Simulation summary

Li-La-Sn-Bi compound LiLaSnBi in P4/nmm; r²SCAN+rVV10; formation energy: -0.79 eV atom⁻¹
cesium copper titanium telluride Cs2Cu2TiTe4 in C222; r²SCAN+rVV10; formation energy: -0.87 eV atom⁻¹
yttrium rhodium silicide Y3Rh5Si2 in P4/mbm; r2SCAN; formation energy: -1.04 eV atom⁻¹
rubidium rhenium oxide RbReO4 in I41/a; HSE06; formation energy: -1.87 eV atom⁻¹; vs measured: formation enthalpy = -256.9 kcal/mol (298 K)